At the MACE-MPA-0 (machine-learned potential) level, V2CrMoPt8 [Fmmm] (remark: not the ground state) shows a S-wave velocity of the polycrystalline material of 2.583 km s⁻¹ and an elastic-constant Debye temperature T_D of 349.5 K.
According to PET-MAD-S 1.6 (machine-learned potential), K2Au2SeS [Pmc21] has a S-wave velocity of the polycrystalline material of 0.982 km s⁻¹ and an elastic-constant Debye temperature T_D of 103.0 K.
According to PBE0-1/3, Cs3Ga3SbAs2H3 [R3] has a S-wave velocity of the polycrystalline material of 2.100 km s⁻¹ and an elastic-constant Debye temperature T_D of 234.9 K.
According to MACE-MPA-0 (machine-learned potential), Ba3CaAg4Sn4 [C2] has a S-wave velocity of the polycrystalline material of 1.756 km s⁻¹ and an elastic-constant Debye temperature T_D of 188.1 K.
At the EAM (force field) level, FePt3Ni2 [P1] (P1 ordering) shows a S-wave velocity of the polycrystalline material of 1.739 km s⁻¹ and an elastic-constant Debye temperature T_D of 250.9 K.
According to MACE-MPA-0+D3(BJ) (machine-learned potential), In4AlAs2Sb3 [Cm] has a S-wave velocity of the polycrystalline material of 1.877 km s⁻¹ and an elastic-constant Debye temperature T_D of 200.0 K.
According to PET-MAD-S 1.6 (machine-learned potential), Zn2SnSe3S [Cm] has a S-wave velocity of the polycrystalline material of 2.253 km s⁻¹ and an elastic-constant Debye temperature T_D of 255.6 K.
According to GGA-PBEsol, Nb2Mn3Sn [R-3m] has a S-wave velocity of the polycrystalline material of 3.113 km s⁻¹ and an elastic-constant Debye temperature T_D of 425.1 K.
According to GGA-PBEsol, MgBeSnPbP2As2 [P1] has a S-wave velocity of the polycrystalline material of 2.432 km s⁻¹ and an elastic-constant Debye temperature T_D of 280.7 K.
According to r²SCAN, Na2YAgI2Br4 [P1] has a S-wave velocity of the polycrystalline material of 1.273 km s⁻¹ and an elastic-constant Debye temperature T_D of 131.9 K.
According to GGA-PBEsol, MgCdHgTe3 [Cm] has a S-wave velocity of the polycrystalline material of 1.493 km s⁻¹ and an elastic-constant Debye temperature T_D of 154.3 K.
According to MACE-MPA-0 (machine-learned potential), RuCoPbO6 [P-31c] has a S-wave velocity of the polycrystalline material of 2.423 km s⁻¹ and an elastic-constant Debye temperature T_D of 344.1 K.